Task: estimate the DFT (r2SCAN) result for NiAs on CdSe(10-10).
Answer: γ_int 0.84 J m⁻²

Task: estimate the PET-OMAD-S (machine-learned potential) result for VZrC (No. 12).
Answer: incompressibility 156 GPa

Task: estimate the DFT (r2SCAN) result for Ba2MgO3 (C2/c).
Answer: ε_∞ 3.72, ionic part of the relative permittivity 14.8, refractive index 1.93, birefringence 0.022, reflectance R (hν < E_g) 0.101 and high-frequency polarizability α_∞ 12.0 Å³ per formula unit

Q: What does HSE06 + SOC give for conduction electrons in Ge2ON2 (No. 36)?
A: The absolute Seebeck coefficient S(T = 600 K) at doping level N = 1e+18 cm⁻³ is -440 uV/K, the absolute Seebeck coefficient S(T = 600 K) at doping level N = 1e+19 cm⁻³ is -248 uV/K and the absolute Seebeck coefficient S(T = 600 K) at doping level N = 1e+20 cm⁻³ is -90 uV/K.